Computed values

Crystal & Space group & System & Method & Remark & Result \\
\hline
hexagonal ZrReSi & P$\bar{6}$2m, hexagonal & - & DFT (r2SCAN) & - & mean atomic volume 16.0 Å3/atom \\
monoclinic Be$_2$Zn$_2$Te$_3$Se & C2, monoclinic & - & PBEsol+D3 & - & reciprocal of the direction-averaged inverse hole effective mass 0.262 m₀ \\
cubic LiIn$_2$CrCl$_6$ & Fm$\bar{3}$m, cubic & - & r²SCAN+U & - & occupied Cl 3p band centre relative to the VBM -2.50 eV \\
triclinic magnesium disulfate (MgS$_2$O$_7$) & P$\bar{1}$, triclinic & magnesium vacancy (V$_{Mg}$), on the 1a site, fractional coordinates 0, 0, 0 & r²SCAN with HSE06 band edges & further charges may be stable & number of unpaired spins in charge state -1 1; number of unpaired spins in charge state -2 0.00 \\
NaCl-type terbium monobismuthide & - & - & r²SCAN+rVV10 & - & bulk elastic modulus 62 GPa \\
tetragonal Na$_5$Co$_2$S$_5$ & I4mm, tetragonal & - & DFT (r2SCAN) & - & fractional change in magnetic moment per fractional change in volume 0.50; B 31.7 GPa \\
hexagonal Nb$_3$MnSe$_6$ & P6$_3$22, hexagonal & - & PBEsol+DMFT & - & largest persistent d-electron local moment in the paramagnet 4.223 μB; maximum short-time (τ = 0) d-shell moment 4.290 μB \\
monoclinic Sr$_2$CuAs$_2$ & C2/m, monoclinic & - & r²SCAN+rVV10 & - & average Sr Bader charge 1.39 e; average Cu Bader charge -0.14 e; average As Bader charge -1.32 e \\
YCuSb & P-6m2 & - & DFT (r2SCAN) & - & distance between the nearest copper and antimony atoms 2.48 angstrom; distance between the nearest yttrium and antimony atoms 3.23 angstrom \\
tetragonal B$_4$P$_3$As & I$\bar{4}$2m, tetragonal & - & DFT-PBEsol & - & bulk elastic modulus 162 GPa \\
orthorhombic cobalt sulfoantimonide (CoSbS) & Pca2$_1$, orthorhombic & - & r²SCAN shifted to the HSE06 gap & - & computed energy difference ΔE (absorption onset minus band gap) 0.24 eV; direct absorption onset at α = 10 μm⁻¹ 1.95 eV; α$_{dir}$(589 nm) 20 per μm; photovoltaic efficiency limit of a 0.5 μm film from direct optical transitions 25.2 % \\
NdRu2P2 & I4/mmm & - & DFT (r2SCAN) & - & elastic tensor component C$_{11}$ 321 GPa; elastic tensor component C$_{12}$ 123 GPa; elastic tensor component C$_{13}$ 77.7 GPa; elastic tensor component C$_{33}$ 70.8 GPa; elastic tensor component C$_{44}$ 62.2 GPa; elastic tensor component C$_{66}$ 153 GPa \\